Calculated properties

formula	space group	functional	vibrational entropy (50 K) [J/(mol K)]	vibrational entropy (100 K) [J/(mol K)]	vibrational entropy (200 K) [J/(mol K)]	vibrational entropy (298 K) [J/(mol K)]	vibrational entropy (600 K) [J/(mol K)]	vibrational entropy (1000 K) [J/(mol K)]
AgCu2SiF8	P-1	r2SCAN	44	112	228	319	505	653